{"compound": "Ba8In2Ga", "space_group": "C2/m", "method": "DFT-r2SCAN", "resistivity–mean free path product along the worst axis [×10⁻¹⁶ Ω m²]": 90.4, "charge-current spin polarization P_j [%]": 84}
{"compound": "Ti3Ta2Mo3", "space_group": "Immm", "method": "DFT-r2SCAN", "resistivity–mean free path product along the worst axis [×10⁻¹⁶ Ω m²]": 8.36}
{"compound": "Cu3Au2Zn8", "space_group": "Cmmm", "method": "DFT-r2SCAN", "resistivity–mean free path product along the worst axis [×10⁻¹⁶ Ω m²]": 11.6}
{"compound": "Ti6NSe2", "space_group": "C2/m", "method": "DFT-r2SCAN", "resistivity–mean free path product along the worst axis [×10⁻¹⁶ Ω m²]": 28.2}
{"compound": "Co2PtTe6", "space_group": "P-31m", "method": "r²SCAN+rVV10", "resistivity–mean free path product along the worst axis [×10⁻¹⁶ Ω m²]": 29.4}
{"compound": "Ba7PtAg4", "space_group": "Cm", "method": "DFT-r2SCAN", "resistivity–mean free path product along the worst axis [×10⁻¹⁶ Ω m²]": 55.1}
{"compound": "ZrNb14W", "space_group": "Cmmm", "method": "DFT-r2SCAN", "resistivity–mean free path product along the worst axis [×10⁻¹⁶ Ω m²]": 7.29}
{"compound": "ordered Y3SbTe0.5Se1.5", "space_group": "C2/m", "method": "r²SCAN+rVV10", "resistivity–mean free path product along the worst axis [×10⁻¹⁶ Ω m²]": 34.2}
{"compound": "CaPdAs", "space_group": "Pnma", "method": "DFT-r2SCAN", "resistivity–mean free path product along the worst axis [×10⁻¹⁶ Ω m²]": 30.8}
{"compound": "Sr2NiPt", "space_group": "Amm2", "method": "DFT-r2SCAN", "resistivity–mean free path product along the worst axis [×10⁻¹⁶ Ω m²]": 62.9}
{"compound": "Y4Ru3Au", "space_group": "P4/mmm", "method": "DFT-r2SCAN", "resistivity–mean free path product along the worst axis [×10⁻¹⁶ Ω m²]": 15.5}
{"compound": "Pd4CuAg4", "space_group": "I4/mmm", "method": "DFT-r2SCAN", "resistivity–mean free path product along the worst axis [×10⁻¹⁶ Ω m²]": 12.7}
{"compound": "In3ZrSe6", "space_group": "P21/m", "method": "r²SCAN+rVV10", "resistivity–mean free path product along the worst axis [×10⁻¹⁶ Ω m²]": 673}
{"compound": "CaRhIrAl2", "space_group": "P4/nmm", "method": "DFT-r2SCAN", "resistivity–mean free path product along the worst axis [×10⁻¹⁶ Ω m²]": 31.7}
{"compound": "MgAg3Al", "space_group": "P21/c", "method": "DFT-r2SCAN", "resistivity–mean free path product along the worst axis [×10⁻¹⁶ Ω m²]": 15.5}
{"compound": "ScMoB3", "space_group": "Cmcm", "method": "DFT-r2SCAN", "resistivity–mean free path product along the worst axis [×10⁻¹⁶ Ω m²]": 29.7}